Ta<sub>3</sub>AlN (space group Cmcm) was studied in r²SCAN, where its elastic stiffness constant C<sub>11</sub> equals 345 GPa, its elastic stiffness constant C<sub>12</sub> equals 209 GPa, its elastic stiffness constant C<sub>13</sub> equals 190 GPa, its elastic stiffness constant C<sub>22</sub> equals 321 GPa, its elastic stiffness constant C<sub>23</sub> equals 124 GPa and its elastic stiffness constant C<sub>33</sub> equals 405 GPa.